L12 ZrPt3 (Pm-3m, cubic) was studied in HSE06, where its lowest zone-center optical phonon frequency (negative if imaginary) equals 115.8 cm-1.

VMn11Ga2Al2 (R-3m, rhombohedral) was studied in r2SCAN, where its elastic stiffness constant C11 equals 202 GPa, its elastic stiffness constant C12 equals 55.3 GPa, its elastic stiffness constant C13 equals 26.4 GPa, its elastic stiffness constant C33 equals 228 GPa, its elastic stiffness constant C44 equals 47.6 GPa and its elastic stiffness constant C14 equals 35.7 GPa.

Within r2SCAN+rVV10, Cs2SnPoSe2 (C2/m) is found to have an occupied Po 6p band center relative to the valence band maximum of -0.94 eV, a Se 4p electron count per atom (filled states) of 4.8 and an occupied Se 4p band center relative to the valence band maximum of -1.82 eV.

Within r2SCAN, WAl6 (Cmcm, orthorhombic) is found to have a Drude plasma frequency of 3.28 eV, a √⟨v_F²⟩ of 4.37 ×10⁵ m/s, a product of electrical resistivity ρ and carrier mean free path λ of 22.2 ×10⁻¹⁶ Ω m², a smallest intraband plasma frequency of 3.11 eV, an ω_p,max of 3.60 eV and an electrical resistivity times electron mean free path (ρ·λ) for transport along the best axis of 17.6 ×10⁻¹⁶ Ω m².

Rh6CuZn5 (Immm, orthorhombic) was studied in r2SCAN, where its width of the energy range where the principal components of Re ε differ in sign equals 0.00 eV and its avg. Im ε_inter for λ from 800 to 2500 nm equals 27.

Within r2SCAN, Ba4InNbO8 (Cmmm, orthorhombic) is found to have a theoretical E_g of 3.62 eV.

Hg2As3Br (C2/c, monoclinic) was studied in r2SCAN+SOC (remark: The undoped crystal's own electrons and holes change the coefficient by 10 μV/K or more up to 10¹⁸ per cm³ at 900 K, and the second set's often at heavier doping and lower temperature too. Those values hang on the gap, and on giving electrons and holes the same relaxation time. r2SCAN usually makes a gap too narrow. HSE06 gives these bands a gap of 1.45 eV), where its intrinsic Seebeck coefficient at 600 K equals -388 uV/K and its intrinsic Seebeck coefficient at 900 K equals -280 uV/K.

CuAgP2N4 (I-4) (1 + 1 superlattice) was studied in r2SCAN, where its average electron effective mass equals 0.45 m_0.

Within r2SCAN, Rh2SbO6 (P4_2/mnm, tetragonal) is found to have a (ρλ)_max (worst transport axis) of 164 ×10⁻¹⁶ Ω m² and a transport spin polarization of -94 %.

SrCuF4 (Cmc21) was studied in r2SCAN, where its spontaneous polarization equals 11.3 μC/cm², its upper-bound estimate of the polarization reversal barrier E_b equals 19.3 meV/atom, its polar well depth ΔE per atom (upper bound) equals 19.3 meV/atom, its ideal polarisation reversal field (upper limit) equals 32.1 MV/cm and its energy of the nonpolar reference structure relative to the polar phase equals 19.3 meV/atom.

cesium triborate (P2_12_12_1, orthorhombic) was studied in r2SCAN (remark: signs depend on the cell's orientation), where its SHG coefficient d14 equals -1.15 pm/V.

Zn2Si2SbAs3 (C2, monoclinic) was studied in r2SCAN, where its heat of formation equals -0.20 eV atom⁻¹.

Within r2SCAN+rVV10 with HSE06 band edges, Fd-3m Gd2Ti2O7(110) grown on F-43m GaAs(110) (remark: 4f levels left out) is found to have a hole barrier from Gd2Ti2O7 into GaAs of -3.26 eV and an electron barrier from GaAs into Gd2Ti2O7 of -0.0783 eV.

NaPaNpSe4 (Imma, orthorhombic) was studied in r2SCAN+rVV10, where its hull distance equals 79 meV/atom, its cohesive energy (E_coh) equals 5.02 eV atom⁻¹, its mass per unit volume equals 6.02 g/cm^3 and its spin-orbit-corrected formation energy per atom equals -1.606 eV atom⁻¹.

SrV3O7 (Pmmn, orthorhombic) was studied in r2SCAN+U, where its V 3d electron count per atom (filled states) equals 3.0, its occupied V 3d band center relative to the valence band maximum equals -3.56 eV, its O 2p electron count per atom (filled states) equals 4.9 and its occupied O 2p band center relative to the valence band maximum equals -4.03 eV.

Within HSE06, BiZnFeO5 (P2_1/c, monoclinic) is found to have a theoretical E_g of 1.60 eV.

Within r2SCAN+rVV10, a film of P-6m2 WN(0001) on Pnma BaBr2(001) (remark: this method failed a lab check: work of separation) is found to have a work of separation (WoS) of 0.78 J/m².

Within r2SCAN, the Co2MnSn(110) surface (Fm-3m, cubic) is found to have a molecular NH3 adsorption energy (DFT, r2SCAN) of -0.71 eV.

the CaHgGe(100) surface (Pnma, orthorhombic) was studied in r2SCAN+rVV10, where its surface energy per unit area equals 0.89 J/m².

LaZrP2 (R-3m) was studied in r2SCAN, where its (ρλ)_max (worst transport axis) equals 17.6 ×10⁻¹⁶ Ω m².

Y5Ru4Si14 (P2_1/c, monoclinic) was studied in r2SCAN, where its Y 4d projected DOS at the Fermi level (states/eV per Y atom) equals 0.45, its Ru 4d projected DOS at the Fermi level (states/eV per Ru atom) equals 0.45 and its Si 3p projected DOS at the Fermi level (states/eV per Si atom) equals 0.20.

Within r2SCAN, Mg2Pd4InSb (R-3m, rhombohedral) is found to have a Drude plasma frequency of 6.18 eV, a √⟨v_F²⟩ of 8.59 ×10⁵ m/s, a product of electrical resistivity ρ and carrier mean free path λ of 11.6 ×10⁻¹⁶ Ω m², a smallest intraband plasma frequency of 5.80 eV, an ω_p,max of 6.37 eV and an electrical resistivity times electron mean free path (ρ·λ) for transport along the best axis of 10.9 ×10⁻¹⁶ Ω m².

Within r2SCAN+U+rVV10, potassium oxopentachloromolybdate(V) (I4mm, tetragonal) is found to have a separation of the two highest valence bands in the VBM spin channel of 0.00 eV.

WCo7 (Fm-3m, cubic) (biaxial ε_∥ = +1%, (001) plane) was studied in PBEsol+DMFT, where its maximum PM-phase persistent d-shell moment equals 0.860 Bohr magnetons, its largest instantaneous d-shell magnetic moment equals 1.663 Bohr magnetons and its quasiparticle mass enhancement equals 1.858.

An Au_Al center in glassy AlN was studied in HSE06 (remark: this method missed its lab check in oxides; a learned potential made the glass; only 3 of 6 sites gave a value; often inside a band), where its σ of the vertical level E − E_V over sites, q = 0 → +1 equals 0.04 eV.

K2SrHfTe4 (P2/m) was studied in r2SCAN+rVV10, where its Hf–Te nearest-neighbor distance equals 2.89 Å, its Sr–Te nearest-neighbor distance equals 3.24 Å and its K–Te nearest-neighbor distance equals 3.37 Å.

Within HSE06, CsLiCd3O4 (Cm, monoclinic) is found to have a theoretical E_g of 2.28 eV.

K2InVBr6 (P-1, triclinic) was studied in r2SCAN+U+rVV10, where its effective electron mass in the a direction equals 0.57 m_0.

Holes in BiCu2AlSe4 (I-42m) was studied in HSE06+SOC, where its 600 K Seebeck coefficient when doped to 1e+18 carriers per cubic centimeter equals 209 uV/K, its 600 K Seebeck coefficient when doped to 1e+19 carriers per cubic centimeter equals 394 uV/K, its 600 K Seebeck coefficient when doped to 1e+20 carriers per cubic centimeter equals 249 uV/K and its 600 K Seebeck coefficient when doped to 1e+21 carriers per cubic centimeter equals 86 uV/K.

single-layer WSi2N4 contacted by Ru(11-20) was studied in r2SCAN+rVV10, where its W_ad (unrelaxed) equals 0.864 J/m², its interface distance d equals 2.28 Å, its work function Φ of the contact equals 4.44 eV and its E_vac(with sheet) − E_vac(without sheet) equals -0.966 eV.

Cs2Cu(CO3)2 (C2/m) was studied in r2SCAN, where its total magnetic moment per atom equals 0.00 μB per atom.

A substitutionally disordered alloy of AgInxGa1−xTe2 (x = 0.9) (I-42d, tetragonal) was studied in r2SCAN+rVV10, where its volume per atom equals 33.1 Å^3/atom.